Simulation summary

We ran HSE03 on Ni2CuIn5 (Imm2) and found that its density of states within about 0.2 eV of the Fermi level is 0.376 states/eV per atom.

We ran r2SCAN meta-GGA on RuGa2 (Fddd) and found that its mean Bader charge (Ru) is -0.65 e and its mean Bader charge (Ga) is 0.32 e.

When AgCaLaSeTe₂ (Cmcm) is calculated with r²SCAN+rVV10, the mean on site force constant (Ag) is 57 N/m, the mean on site force constant (Ca) is 35 N/m, the mean on site force constant (La) is 103 N/m, the mean on site force constant (Te) is 80 N/m and the mean on site force constant (Se) is 81 N/m.

We ran r²SCAN with HSE06 band edges on a S vacancy (V_S) in ordered Mg₀.₂Zn₀.₈S (P3m1) (crystallographic site 1a located at 0, 0, 0.13) and found that its emission width at 300 K (electron capture at charge +1) is 0.59 eV.

When Co₂FeSi₅ (C2/m) (treated as non-magnetic) is calculated with r2SCAN meta-GGA, the density is 5.47 g/cm³, the cohesive energy is 4.91 eV/atom and the states at Fermi level is 0.346 per eV per atom.

We ran r2SCAN meta-GGA on BEuO₁₂S₃ (C2/c) and found that its other spins edge below the valence band top is 0.08 eV and its other spins edge above the conduction band bottom is 3.97 eV.

When N on O's site in La2O2Te (I4/mmm) is calculated with HSE06 hybrid DFT, the transition level above valence band (0/-1) is 0.02 eV and the transition level below conduction band (0/-1) is 2.76 eV.

We ran r²SCAN+U on AcCrO₈P₂ (P-3) and found that its field gradient Vzz (Cr) is -1.18 ×10²¹ V/m², its field gradient's asymmetry (Cr) is 0.00, its quadrupole coupling size (Cr) is 4.28 MHz, its highest NQR line (Cr) is 2.14 MHz, its field gradient Vzz (Ac) is -12.1 ×10²¹ V/m² and its field gradient's asymmetry (Ac) is 0.00.